Simulation summary

With r2SCAN+rVV10, we obtain for glassy Sn0.77Ge0.23Ox (remark: a learned potential made the glass) an electronic dielectric constant of 4.13 and an ε_static of 14.2.

Calculations on glassy silicon yttrium oxynitride (Si0.9Y0.1O0.549N0.934) with r2SCAN+rVV10 (remark: a learned potential made the glass) yield an electronic dielectric constant of 3.52 and an ε_static of 7.85.

With r2SCAN+rVV10, we obtain for glassy scandium hafnium zirconium oxynitride (Sc0.37Hf0.35Zr0.28O1.507N0.205) (remark: a learned potential made the glass) an electronic dielectric constant of 4.86 and an ε_static of 23.0.

With r2SCAN+rVV10, we obtain for amorphous Si51La36Al13 oxide (remark: a learned potential made the glass) an electronic dielectric constant of 3.00 and an ε_static of 11.6.

Calculations on glassy La0.53Ti0.35Y0.12O1.68 with r2SCAN+rVV10 (remark: a learned potential made the glass) yield an electronic dielectric constant of 4.36 and an ε_static of 24.8.

Calculations on glassy silicon aluminum oxynitride (Si0.7Al0.3O0.457N0.928) with r2SCAN+rVV10 (remark: a learned potential made the glass) yield an electronic dielectric constant of 3.56 and an ε_static of 8.22.

With r2SCAN+rVV10, we obtain for glassy As0.44Se0.36Ga0.2 (remark: a learned potential made the glass) an electronic dielectric constant of 10.0 and an ε_static of 13.7.

Calculations on glassy silicon calcium oxynitride (Si0.83Ca0.17O1.696N0.089) with r2SCAN+rVV10 (remark: a learned potential made the glass) yield an electronic dielectric constant of 2.39 and an ε_static of 5.50.

With r2SCAN+rVV10, we obtain for glassy Al0.46K0.25Si0.16Sr0.13O1.27 (remark: a learned potential made the glass) an electronic dielectric constant of 2.49 and an ε_static of 7.74.

With r2SCAN+rVV10, we obtain for glassy Te-Sb-Ge (28.6 at.% Sb and 14.3 at.% Ge, balance Te) (remark: a learned potential made the glass) an electronic dielectric constant of 20.3 and an ε_static of 48.1.

With r2SCAN+rVV10, we obtain for amorphous Si83Mg17 oxynitride with 67% N (remark: a learned potential made the glass) an electronic dielectric constant of 3.52 and an ε_static of 8.07.